Electrons in monoclinic Cu2Al2Te3Se (C2) was studied in HSE06 with spin–orbit coupling, where its maximum power factor per unit relaxation time (PF/τ) for Seebeck magnitudes ≥ 100 μV/K at room temperature equals 1.7 ×10¹⁰ W/(m K² s) and its maximum power factor per unit relaxation time (PF/τ) for Seebeck magnitudes ≥ 100 μV/K at 600 K equals 32 ×10¹⁰ W/(m K² s).
Within r2SCAN with spin–orbit coupling, holes in luzonite-type InGa3P4 is found to have a maximum power factor per unit relaxation time (PF/τ) for Seebeck magnitudes ≥ 100 μV/K at room temperature of 15 ×10¹⁰ W/(m K² s).
Electrons in triclinic BaAg2SiSeS3 (P1) was studied in r2SCAN with spin–orbit coupling, where its maximum power factor per unit relaxation time (PF/τ) for Seebeck magnitudes ≥ 100 μV/K at room temperature equals 2.3 ×10¹⁰ W/(m K² s) and its maximum power factor per unit relaxation time (PF/τ) for Seebeck magnitudes ≥ 100 μV/K at 600 K equals 7.2 ×10¹⁰ W/(m K² s).
Within HSE06 with spin–orbit coupling, holes in In3GaN4 (Cm) is found to have a maximum power factor per unit relaxation time (PF/τ) for Seebeck magnitudes ≥ 100 μV/K at room temperature of 11 ×10¹⁰ W/(m K² s).
Holes in tetragonal CaPdBN (P4/nmm) was studied in r2SCAN with spin–orbit coupling (remark: The undoped crystal's own electrons and holes change the coefficient by 10 μV/K or more up to 10²⁰ per cm³ at 300 K, up to 10²¹ at 600 K and up to 10²¹ at 900 K, and the second set's often at heavier doping and lower temperature too. Those values, of which some even have their sign reversed, hang on the overlap, and on giving electrons and holes the same relaxation time. r2SCAN can close a real gap. HSE06 gives these bands no gap), where its maximum PF/τ at room temperature equals 12 ×10¹⁰ W/(m K² s), its maximum PF/τ at 600 K equals 32 ×10¹⁰ W/(m K² s) and its maximum PF/τ at 900 K equals 37 ×10¹⁰ W/(m K² s).
Within r2SCAN with spin–orbit coupling, holes in MgZn2BeO4 (I-42m) is found to have a maximum PF/τ at room temperature of 14 ×10¹⁰ W/(m K² s), a maximum PF/τ at 600 K of 41 ×10¹⁰ W/(m K² s) and a maximum PF/τ at 900 K of 57 ×10¹⁰ W/(m K² s).
Holes in tetragonal Ba2InO3F (P4/nmm) was studied in r2SCAN with spin–orbit coupling, where its maximum PF/τ at room temperature equals 8.2 ×10¹⁰ W/(m K² s), its maximum PF/τ at 600 K equals 15 ×10¹⁰ W/(m K² s) and its maximum PF/τ at 900 K equals 22 ×10¹⁰ W/(m K² s).
Within r2SCAN with spin–orbit coupling, holes in orthorhombic MgCd2O3 (Cmc2_1) (remark: The undoped crystal's own electrons and holes change the coefficient by 10 μV/K or more up to 10¹⁸ per cm³ at 900 K, and the second set's often at heavier doping and lower temperature too. Those values hang on the gap, and on giving electrons and holes the same relaxation time. r2SCAN usually makes a gap too narrow. HSE06 gives these bands a gap of 2.27 eV) is found to have a maximum PF/τ at room temperature of 14 ×10¹⁰ W/(m K² s), a maximum PF/τ at 600 K of 30 ×10¹⁰ W/(m K² s) and a maximum PF/τ at 900 K of 37 ×10¹⁰ W/(m K² s).
Holes in tetragonal InS (I4/mmm) was studied in HSE06 with spin–orbit coupling, where its maximum PF/τ at room temperature equals 9.1 ×10¹⁰ W/(m K² s), its maximum PF/τ at 600 K equals 28 ×10¹⁰ W/(m K² s) and its maximum PF/τ at 900 K equals 58 ×10¹⁰ W/(m K² s).
Electrons in InGeS3 (P-31m) was studied in r2SCAN with spin–orbit coupling, where its maximum power factor per unit relaxation time (PF/τ) for Seebeck magnitudes ≥ 100 μV/K at 900 K equals 9.5 ×10¹⁰ W/(m K² s).
Holes in tetragonal TiSb2 (I4/mcm) was studied in HSE06 with spin–orbit coupling, where its maximum PF/τ at room temperature equals 1.0 ×10¹⁰ W/(m K² s), its maximum PF/τ at 600 K equals 4.6 ×10¹⁰ W/(m K² s) and its maximum PF/τ at 900 K equals 9.5 ×10¹⁰ W/(m K² s).
Holes in SrMgNiH4 (P213) was studied in HSE06 with spin–orbit coupling, where its maximum PF/τ at room temperature equals 27 ×10¹⁰ W/(m K² s), its maximum PF/τ at 600 K equals 36 ×10¹⁰ W/(m K² s) and its maximum PF/τ at 900 K equals 38 ×10¹⁰ W/(m K² s).
Within HSE06 with spin–orbit coupling, holes in monoclinic MgPSe2S (C2/m) is found to have a maximum PF/τ at room temperature of 11 ×10¹⁰ W/(m K² s), a maximum PF/τ at 600 K of 21 ×10¹⁰ W/(m K² s) and a maximum PF/τ at 900 K of 27 ×10¹⁰ W/(m K² s).
Holes in B2CS (I-42d) was studied in HSE06 with spin–orbit coupling, where its maximum PF/τ at room temperature equals 8.3 ×10¹⁰ W/(m K² s), its maximum PF/τ at 600 K equals 27 ×10¹⁰ W/(m K² s) and its maximum PF/τ at 900 K equals 56 ×10¹⁰ W/(m K² s).
Within r2SCAN with spin–orbit coupling, electrons in double perovskite Ba2ScTaO6 (Fm-3m) is found to have a maximum PF/τ at room temperature of 17 ×10¹⁰ W/(m K² s), a maximum PF/τ at 600 K of 53 ×10¹⁰ W/(m K² s) and a maximum PF/τ at 900 K of 91 ×10¹⁰ W/(m K² s).
Electrons in trigonal Li3TbBi2 (P-3m1) was studied in hybrid DFT (HSE06), where its maximum PF/τ at room temperature equals 14 ×10¹⁰ W/(m K² s), its maximum PF/τ at 600 K equals 46 ×10¹⁰ W/(m K² s) and its maximum PF/τ at 900 K equals 83 ×10¹⁰ W/(m K² s).
Holes in orthorhombic CdZnTeSe (I2_12_12_1) was studied in r2SCAN with spin–orbit coupling (remark: The undoped crystal's own electrons and holes change the coefficient by 10 μV/K or more up to 10¹⁸ per cm³ at 900 K, and the second set's often at heavier doping and lower temperature too. Those values hang on the gap, and on giving electrons and holes the same relaxation time. r2SCAN usually makes a gap too narrow. HSE06 gives these bands a gap of 1.41 eV), where its maximum PF/τ at room temperature equals 5.7 ×10¹⁰ W/(m K² s), its maximum PF/τ at 600 K equals 19 ×10¹⁰ W/(m K² s) and its maximum PF/τ at 900 K equals 38 ×10¹⁰ W/(m K² s).
Within r2SCAN with spin–orbit coupling, electrons in enargite-type Cu3PSe4 (remark: The undoped crystal's own electrons and holes change the coefficient by 10 μV/K or more up to 10¹⁸ per cm³ at 600 K and up to 10¹⁹ at 900 K, and the second set's often at heavier doping and lower temperature too. Those values hang on the gap, and on giving electrons and holes the same relaxation time. r2SCAN usually makes a gap too narrow. HSE06 gives these bands a gap of 1.02 eV) is found to have a maximum power factor per unit relaxation time (PF/τ) for Seebeck magnitudes ≥ 100 μV/K at room temperature of 6.3 ×10¹⁰ W/(m K² s).
Within HSE06 with spin–orbit coupling, electrons in hexagonal YNbN2 (P6_3/mmc) is found to have a maximum PF/τ at room temperature of 9.4 ×10¹⁰ W/(m K² s), a maximum PF/τ at 600 K of 30 ×10¹⁰ W/(m K² s) and a maximum PF/τ at 900 K of 71 ×10¹⁰ W/(m K² s).
Within HSE06 with spin–orbit coupling, electrons in tetragonal In2Te3 (I4_1md) is found to have a maximum PF/τ at room temperature of 11 ×10¹⁰ W/(m K² s), a maximum PF/τ at 600 K of 27 ×10¹⁰ W/(m K² s) and a maximum PF/τ at 900 K of 36 ×10¹⁰ W/(m K² s).
Within HSE06 with spin–orbit coupling, holes in Ag3CrO4Cl (P4/nmm) is found to have a maximum PF/τ at room temperature of 22 ×10¹⁰ W/(m K² s), a maximum PF/τ at 600 K of 40 ×10¹⁰ W/(m K² s) and a maximum PF/τ at 900 K of 53 ×10¹⁰ W/(m K² s).
Holes in Ba2TiSnO6 (Fm-3m) was studied in HSE06 with spin–orbit coupling, where its maximum PF/τ at room temperature equals 35 ×10¹⁰ W/(m K² s), its maximum PF/τ at 600 K equals 64 ×10¹⁰ W/(m K² s) and its maximum PF/τ at 900 K equals 84 ×10¹⁰ W/(m K² s).
Within HSE06 with spin–orbit coupling, electrons in colquiriite-type LiSrAlF6 is found to have a maximum PF/τ at room temperature of 3.1 ×10¹⁰ W/(m K² s) and a maximum PF/τ at 900 K of 17 ×10¹⁰ W/(m K² s).
Within HSE06 with spin–orbit coupling, holes in hexagonal Ba3Co(CN)3 (P6_3/m) is found to have a maximum PF/τ at room temperature of 18 ×10¹⁰ W/(m K² s), a maximum PF/τ at 600 K of 28 ×10¹⁰ W/(m K² s) and a maximum PF/τ at 900 K of 33 ×10¹⁰ W/(m K² s).
Holes in monoclinic C7H2Ag2O6 (C2/c) was studied in HSE06 with spin–orbit coupling, where its maximum PF/τ at room temperature equals 4.6 ×10¹⁰ W/(m K² s), its maximum PF/τ at 600 K equals 8.4 ×10¹⁰ W/(m K² s) and its maximum PF/τ at 900 K equals 11 ×10¹⁰ W/(m K² s).
Within r2SCAN with spin–orbit coupling, holes in triclinic KLi3PbO4 (P-1) (remark: The holes are so heavy that they may hop rather than move in bands, which the calculation assumes) is found to have a maximum PF/τ at room temperature of 15 ×10¹⁰ W/(m K² s), a maximum PF/τ at 600 K of 19 ×10¹⁰ W/(m K² s) and a maximum PF/τ at 900 K of 19 ×10¹⁰ W/(m K² s).
Within r2SCAN with spin–orbit coupling, electrons in Li3Ga(BO3)2 (P-1) is found to have a maximum PF/τ at room temperature of 3.3 ×10¹⁰ W/(m K² s), a maximum PF/τ at 600 K of 9.1 ×10¹⁰ W/(m K² s) and a maximum PF/τ at 900 K of 16 ×10¹⁰ W/(m K² s).
Within HSE06 with spin–orbit coupling, holes in rhombohedral Sr3LaTa3O12 (R3m) is found to have a maximum PF/τ at room temperature of 12 ×10¹⁰ W/(m K² s), a maximum PF/τ at 600 K of 26 ×10¹⁰ W/(m K² s) and a maximum PF/τ at 900 K of 32 ×10¹⁰ W/(m K² s).
Within r2SCAN with spin–orbit coupling, electrons in Ba2BiTaO6 (R-3) is found to have a maximum PF/τ at room temperature of 11 ×10¹⁰ W/(m K² s), a maximum PF/τ at 600 K of 33 ×10¹⁰ W/(m K² s) and a maximum PF/τ at 900 K of 53 ×10¹⁰ W/(m K² s).
Within r2SCAN with spin–orbit coupling, electrons in orthorhombic Ag4Bi2O5 (Pnna) is found to have a maximum PF/τ at room temperature of 7.5 ×10¹⁰ W/(m K² s), a maximum PF/τ at 600 K of 14 ×10¹⁰ W/(m K² s) and a maximum PF/τ at 900 K of 17 ×10¹⁰ W/(m K² s).
Within HSE06 with spin–orbit coupling, holes in olivine-type Ca2SiS4 is found to have a maximum PF/τ at room temperature of 7.7 ×10¹⁰ W/(m K² s), a maximum PF/τ at 600 K of 13 ×10¹⁰ W/(m K² s) and a maximum PF/τ at 900 K of 17 ×10¹⁰ W/(m K² s).
Within HSE06 with spin–orbit coupling, holes in monoclinic GaAl2As3 (Cc) is found to have a maximum power factor per unit relaxation time (PF/τ) for Seebeck magnitudes ≥ 100 μV/K at room temperature of 8.3 ×10¹⁰ W/(m K² s) and a maximum power factor per unit relaxation time (PF/τ) for Seebeck magnitudes ≥ 100 μV/K at 600 K of 31 ×10¹⁰ W/(m K² s).